Computed values

r2SCAN+U predicts that Ag3Ni2F7 in Cm has a conventional cell volume (24 atoms) of 304.1 Å³.
r²SCAN gives the magnesium beryllium telluride MgBe3Te4 in P-43m, No. 215 a conventional cell volume (8 atoms) of 202.9 Å³ and a volume per atom of 25.36 Å³.
r²SCAN gives ordered Sn0.5Si0.5O2 in Cmmm, No. 65 a unit cell volume (12 atoms) of 118.2 Å³.
r²SCAN predicts that Zr20PbBiSb12N2 in P31m, No. 157 has a volume of the unit cell (Z = 1) of 776.5 Å³.
r²SCAN gives YSc3V2B12 in P6/mmm a volume of the conventional unit cell (Z = 1) of 170.6 Å³.
r²SCAN gives Rb2Ba3Cr3Re2O20 in I-4, No. 82 a cell volume (Z = 2) of 1028 Å³.
MACE-MPA-0 (machine-learned potential) gives Pd3Ag2AuO6 in P2/m a volume of the unit cell (Z = 1) of 167.5 Å³.
r2SCAN+rVV10 predicts that LuTeI in Pmmn, No. 59 has a cell volume V (6 atoms) of 217.2 Å³ and a volume per atom of 36.20 Å³.
GGA-PBEsol predicts that LaPt2B2C in I4/mmm, No. 139 has a conventional cell volume (12 atoms) of 158.6 Å³.
r²SCAN gives B2 ScRu a unit cell volume of 32.56 Å³ and a number of atoms in the cell of 2.
r2SCAN+D4 predicts that CdCl2-type NiCl2 in R-3m has a volume of the unit cell (hexagonal axes, 9 atoms) of 179.1 Å³ and a volume per atom of 19.90 Å³.
r²SCAN gives the zirconium titanium indium carbide Zr4Ti2In3C3 in C2/c, No. 15 a cell volume V (Z = 4) of 828.5 Å³ and a volume per atom of 17.26 Å³.
PBE+D3(BJ) predicts that AlBSb2 in Amm2, No. 38 has a unit-cell volume (24 atoms) of 520.4 Å³ and a volume per atom of 21.68 Å³.
HSE predicts that the sodium indium oxide NaInO2 in R3m, No. 160 has a unit cell volume (hexagonal axes) of 153.0 Å³ and a number of formula units Z of 3.
r²SCAN predicts that Cs2LiFeH6 in P-3m1 has a cell volume of 159.5 Å³ and a number of atoms in the cell of 10.
GGA-PBE predicts that Ge3Si in R3m, No. 160 has a conventional cell volume (hexagonal axes) of 274.4 Å³ and a number of formula units Z of 3.
PET-MAD-S 1.6+D3(BJ) (machine-learned potential) gives tetradymite-type Sb2SeTe2 in R-3m, No. 166 a cell volume V (hexagonal axes) of 464.8 Å³ and a number of atoms in the cell of 15.
r2SCAN+rVV10 predicts that FeAuSe2 in I-42d has a unit cell volume of 370.4 Å³ and a number of atoms in the cell of 16.
GGA-PBE predicts that the magnesium scandium lead oxide MgSc2PbO6 in P-6m2, No. 187 has a conventional cell volume (Z = 1) of 128.7 Å³.
vdW-DF-C09 gives HfPd8 intermetallic in I4/mmm, No. 139 a cell volume (Z = 2) of 270.2 Å³ and a volume per atom of 15.01 Å³.
r²SCAN predicts that the tantalum nitride Ta2N in P-3m1, No. 164 has a volume of the conventional unit cell of 40.02 Å³ and a number of formula units Z of 1.
GGA-PBEsol predicts that Hf3SnSi2Ge2O16 in Pmm2, No. 25 has a unit cell volume (Z = 1) of 251.3 Å³.
r2SCANh predicts that the cesium copper chloride Cs2CuCl4 in Pnma, No. 62 has a volume of the conventional unit cell of 927.4 Å³, a number of atoms in the cell of 28 and a volume per atom of 33.12 Å³.
r²SCAN gives the rubidium silver magnesium antimonide Rb3AgMg4Sb4 in I4mm, No. 107 a conventional cell volume of 794.8 Å³ and a number of atoms in the cell of 24.
r²SCAN gives the molybdenum phosphide Mo3P2 in Pnma, No. 62 a cell volume of 286.2 Å³ and a number of atoms in the cell of 20.
rev-vdW-DF2 gives Te2O3F2 in P-1 a volume of the unit cell of 198.9 Å³ and a number of formula units Z of 2.
DFT-LDA gives zinc-blende SiGe a unit cell volume of 167.5 Å³, a number of formula units Z of 4 and a volume per atom of 20.94 Å³.
r²SCAN gives Na2CeTeO6 in R-3, No. 148 a unit cell volume (hexagonal axes, 30 atoms) of 395.7 Å³.
PET-MAD-S 1.6 (machine-learned potential) predicts that Ni2Se3 in R-3 has a cell volume (hexagonal axes, 30 atoms) of 523.2 Å³ and a volume per atom of 17.44 Å³.
r2SCAN+U gives the copper nickel iron oxide CuNiFe4O8 in C2/m, No. 12 a unit cell volume (Z = 2) of 293.4 Å³ and a volume per atom of 10.48 Å³.
r2SCAN+U gives SrFeO4 in I41/a a volume of the unit cell (24 atoms) of 330.0 Å³ and a volume per atom of 13.75 Å³.
r²SCAN gives the magnesium silver indium sulfide Mg2AgInS4 in Cm, No. 8 a unit cell volume (Z = 2) of 377.4 Å³ and a volume per atom of 23.59 Å³.